DFT results

NpLiRbBr6 (P-31c), 237Np Mössbauer spectrum | r²SCAN | Np Mössbauer isomer shift with respect to NpAl2 -2 mm/s
NpNiBaS3 (Cmcm), 237Np Mössbauer spectrum | r²SCAN | Np Mössbauer isomer shift with respect to NpAl2 8 mm/s
NpO6S (P2_1/c), 237Np Mössbauer spectrum | r²SCAN | Np Mössbauer isomer shift with respect to NpAl2 -43 mm/s
CsNp(PO4)2 (P-3), 237Np Mössbauer spectrum | r²SCAN | Np Mössbauer isomer shift with respect to NpAl2 -36 mm/s
NpRb2O2F4 (C2/m), 237Np Mössbauer spectrum | r²SCAN | Np Mössbauer isomer shift with respect to NpAl2 -53 mm/s
Rb3NpPu2S6 (C2/m), 237Np Mössbauer spectrum | r2SCAN+rVV10 | Np Mössbauer isomer shift with respect to NpAl2 21 mm/s
MnNpCl5 (C2/c), 237Np Mössbauer spectrum | r²SCAN | Np Mössbauer isomer shift with respect to NpAl2 31 mm/s